According to WC, La4Au3Ge [Pmm2] has a unit cell volume (8 atoms) of 213.4 Å³.
According to r2SCAN meta-GGA, Cs2CuH4F10 [P21/c] has a unit cell volume of 492.0 Å³, a number of atoms in the cell of 34 and a volume per atom of 14.47 Å³.
At the r2SCAN meta-GGA level, NaBaV3O9 [P-6c2] shows a unit cell volume (Z = 2) of 474.0 Å³.
According to PET-OMat-S (machine-learned potential), ScNbGe2Te2 [P4mm] has a unit cell volume (Z = 1) of 126.6 Å³.
At the r2SCAN meta-GGA level, Zn16IrSi15O48 [P1] shows a unit cell volume of 894.4 Å³ and a number of formula units Z of 1.
At the DFT (PBE) level, CoNi2Si6 [P-3m1] shows a unit cell volume (9 atoms) of 118.0 Å³.
According to r2SCAN+U, MgAl8V3O16 [P1] has a unit cell volume (Z = 1) of 268.0 Å³.
At the DFT (PBEsol) level, NiAlH6 [R-3] shows a unit cell volume (hexagonal axes) of 171.7 Å³, a number of atoms in the cell of 24 and a volume per atom of 7.154 Å³.
At the GFN1-xTB (tight binding) level, Al4As3Sb [Cm] shows a unit cell volume of 360.6 Å³ and a number of formula units Z of 2.
At the r2SCAN+rVV10 level, Pb2Bi2S3Po2 [P-3m1] shows a unit cell volume of 269.4 Å³ and a number of formula units Z of 1.
According to WC, fcc Cd has a unit cell volume of 82.90 Å³, a number of atoms in the cell of 4 and a volume per atom of 20.72 Å³.
According to r2SCAN meta-GGA, cubic KMnCl3 has a unit cell volume (Z = 1) of 124.8 Å³.
According to r2SCAN meta-GGA, FeAsTe [P21/c] has a unit cell volume of 216.0 Å³ and a number of formula units Z of 4.
At the PET-OMAD-S (machine-learned potential) level, Cd5S4Se [Cm] shows a unit cell volume of 507.5 Å³, a number of formula units Z of 2 and a volume per atom of 25.37 Å³.
According to DFT (PBEsol), Ti2TaMoSi4 [Pmm2] has a unit cell volume of 118.3 Å³, a number of formula units Z of 1 and a volume per atom of 14.78 Å³.
According to GFN1-xTB (tight binding), SiC [P-6m2] has a unit cell volume of 19.55 Å³ and a number of atoms in the cell of 2.
At the r2SCAN meta-GGA level, AgCu2AsSe4 [I-42m] shows a unit cell volume of 364.2 Å³ and a number of formula units Z of 2.
At the RPBE level, CdSb-type ZnAs shows a unit cell volume of 333.3 Å³, a number of formula units Z of 8 and a volume per atom of 20.83 Å³.
According to r2SCAN meta-GGA, Ag3AsO4 [R3c] has a unit cell volume (hexagonal axes) of 696.1 Å³, a number of atoms in the cell of 48 and a volume per atom of 14.50 Å³.
According to r2SCAN+SOC, AgScSiSe4 [I-4] has a unit cell volume of 366.0 Å³ and a number of atoms in the cell of 14.
At the r2SCAN meta-GGA level, Ta2O5 [Cmmm] shows a unit cell volume of 193.0 Å³ and a number of formula units Z of 2.
At the SevenNet-l3i5+D3(BJ) (machine-learned potential) level, MgTiO3 [C2/m] shows a unit cell volume of 209.3 Å³ and a number of formula units Z of 4.
At the r2SCAN meta-GGA level, Hf2IrPdSi2 [P21/m] shows a unit cell volume of 190.2 Å³ and a number of atoms in the cell of 12.
At the r2SCAN meta-GGA level, LiBaNpN3 [Cmcm] shows a unit cell volume of 355.4 Å³ and a number of atoms in the cell of 24.
At the MACE-MPA-0 (machine-learned potential) level, TiTaP [Pmmn] (remark: doubtful: it relaxed to a cell whose proportions differ from the given one's by over 8%) shows a unit cell volume of 94.54 Å³ and a number of formula units Z of 2.
At the r2SCAN meta-GGA level, Ni6Ga3Al [P21/m] shows a unit cell volume of 231.2 Å³ and a number of formula units Z of 2.
At the r2SCAN meta-GGA level, BaLaO2 [P-3m1] shows a unit cell volume of 1752 Å³ and a number of atoms in the cell of 80.
At the HSE12 level, Mg5MnPt6 [Immm] (remark: not the ground state) shows a unit cell volume (Z = 2) of 370.1 Å³.
According to r2SCAN0, MnAl7F24 [P-1] has a unit cell volume (Z = 1) of 345.6 Å³.
At the r2SCAN meta-GGA level, Ga2ScIn3N6 [C2] shows a unit cell volume of 275.0 Å³ and a number of formula units Z of 2.
According to r2SCAN meta-GGA, MgZn7O8 [P3m1] has a unit cell volume of 189.9 Å³ and a number of formula units Z of 1.
At the vdW-DF-cx level, VCo2Zn [Fm-3m] shows a unit cell volume (16 atoms) of 180.6 Å³ and a volume per atom of 11.29 Å³.